Computed values

formula  symmetry  functional  result
Y2CuMnO5  Pmn21  r²SCAN+U  unit-cell volume (Z = 2) 247.7 Å³
Al$_3$PtRu$_2$  Cmmm  HSE03  conventional cell volume 160.5 Å³; number of atoms in the cell 12
tetragonal O$_3$PbTi  -  TPSS  unit cell volume (5 atoms) 62.36 Å³
Ce$_3$Cl$_3$Si  Pm-3m  r²SCAN+rVV10  unit cell volume 199.5 Å³; number of atoms in the cell 7
At$_3$Ba$_4$H$_4$I  I4mm  SCAN+rVV10  unit cell volume (Z = 2) 711.2 Å³
hexagonal MnO$_3$Sm  -  r²SCAN+U  volume of the conventional unit cell (30 atoms) 394.5 Å³; volume per atom 13.15 Å³
FeNiAl2  Fm-3m  EAM (force field)  unit-cell volume 213.4 Å³; number of formula units Z 4; volume per atom 13.34 Å³
Ca6AgAuSn4  I4/mmm  HSEsol  conventional cell volume (24 atoms) 625.7 Å³
AlO$_6$Pb$_2$Ta  Fm-3m  r²SCAN+rVV10  volume of the unit cell 478.9 Å³; number of atoms in the cell 40
EuPt5  P6/mmm  PBEsol  conventional cell volume (6 atoms) 107.9 Å³
GaNZr$_2$  R-3m  PET-OMat-S (machine-learned potential)  unit cell volume (hexagonal axes) 194.7 Å³; number of atoms in the cell 12; volume per atom 16.22 Å³
Ca$_2$Ga$_4$Ge$_4$LaY  C2/m  HSE06  unit cell volume (24 atoms) 549.4 Å³